Q: What does r²SCAN+U, by a search for non-collinear orders give for CuFeO2 (cuprous ferrite) (Amm2, orthorhombic)?
A: The net moment with spins free to turn is 0.00 μB per formula unit.